DFT results

Ba8Bi4O17 (space group Cm)
functional: r2SCAN+rVV10
cell volume (Z = 2): 1028 Å³

selenium diiodide (space group P4<sub>2</sub>/mnm, No. 136)
functional: rev-vdW-DF2
cell volume (6 atoms): 244.3 Å³

Sc<sub>2</sub>GaAl (space group Pmma, No. 51)
functional: DFT-r2SCAN
cell volume: 151.3 Å³
number of formula units Z: 2

LuGaF<sub>6</sub> (space group Fm-3m, No. 225)
functional: DFT-r2SCAN
cell volume (Z = 4): 516.8 Å³
volume per atom: 16.15 Å³

K6Au2SeS3 (space group R3)
functional: DFT-r2SCAN
cell volume (hexagonal axes): 1166 Å³
number of formula units Z: 3
volume per atom: 32.40 Å³

zirconium titanate (space group P2/c, No. 13)
functional: DFT-PBE
cell volume (12 atoms): 158.1 Å³

MgAu2Ga (space group P63/mmc)
functional: SevenNet-l3i5 (machine-learned potential)
cell volume (Z = 2): 151.0 Å³

LiMgPdSb (space group F-43m, No. 216)
functional: r2SCAN+rVV10
cell volume (16 atoms): 272.0 Å³

FeTeS (space group P2<sub>1</sub>/c, No. 14)
functional: PET-OMAD-S (machine-learned potential)
cell volume: 200.7 Å³
number of atoms in the cell: 12
volume per atom: 16.73 Å³

Hf<sub>3</sub>RhFe<sub>2</sub>Al<sub>3</sub> (space group P-62m, No. 189)
functional: DFT-r2SCAN
cell volume: 141.8 Å³
number of atoms in the cell: 9

Y<sub>3</sub>TlZnAs<sub>2</sub>P<sub>2</sub> (space group Cmm2, No. 35)
functional: DFT-PBEsol
cell volume: 541.1 Å³
number of formula units Z: 2
volume per atom: 30.06 Å³

InGaSe<sub>2</sub> (space group P-6m2, No. 187)
functional: DFT (LDA)
cell volume: 204.9 Å³
number of formula units Z: 2
volume per atom: 25.62 Å³